[r2SCAN+rVV10] AlCrSe3 (P-3m1): cell volume V (Z = 2) = 226.2 Å³
[PBEsol+U] VZnAgS3O (No. 1) (remark: doubtful: this method may have relaxed the cell to another structure than the given one): cell volume = 141.4 Å³, number of formula units Z = 1
[LDA] PtMoTe4 (P-6m2): unit cell volume (Z = 1) = 142.8 Å³
[r2SCAN] Y2O5C (No. 63): cell volume V = 387.8 Å³, number of formula units Z = 4
[PBEsol] cubic WNiSr2O6 (No. 225): unit cell volume = 482.9 Å³, number of formula units Z = 4, volume per atom = 12.07 Å³
[PBEsol] 2H-Ag: cell volume = 33.39 Å³, number of atoms in the cell = 2
[PBEsol] Al2Co8MoTa (No. 156): cell volume = 140.0 Å³, number of atoms in the cell = 12
[r2SCAN+rVV10] Sb3As2 (No. 166): unit cell volume (hexagonal axes, 15 atoms) = 375.2 Å³
[r2SCAN] BeBC (No. 164): volume of the conventional unit cell (6 atoms) = 39.36 Å³
[PET-OMat-S (machine-learned potential)] AlN (No. 225): unit cell volume (Z = 4) = 67.34 Å³
[r2SCAN+U] Co2FrF7 (No. 123): volume of the conventional unit cell = 155.6 Å³, number of formula units Z = 1, volume per atom = 15.56 Å³
[r2SCAN] Mo2W (No. 123): unit cell volume = 94.35 Å³, number of atoms in the cell = 6, volume per atom = 15.73 Å³
[r2SCAN] Na4Cs4Po3Te (No. 107): cell volume = 1025 Å³, number of formula units Z = 2, volume per atom = 42.72 Å³
[HSE06] DyMn2O6 (P-31m) (remark: not the ground state; doubtful: the cell isn't fully relaxed): volume of the conventional unit cell = 96.34 Å³, number of formula units Z = 1
[r2SCAN+U] CoMnO5B (No. 14): unit cell volume = 278.7 Å³, number of formula units Z = 4
[r2SCAN] GaYSi2 (No. 123): unit cell volume = 73.26 Å³, number of formula units Z = 1